NaInSn2 (space group P212121) by r²SCANh → volume 30 Å³/atom